First-principles data

crystal	symmetry	method	result
monoclinic V2P3O10	P21/m	r2SCAN+U shifted to the HSE06 gap	onset of direct absorption at 10 per μm 1.66 eV; efficiency of an ideal solar cell 0.5 μm thick by direct absorption 16.5 %
cubic KBaIrH6	F-43m	r2SCAN shifted to the HSE06 gap + spin-orbit coupling	onset of direct absorption at 10 per μm 5.32 eV; direct absorption at 589 nm 0.00 per μm; efficiency of an ideal solar cell 0.5 μm thick by direct absorption 0.0 %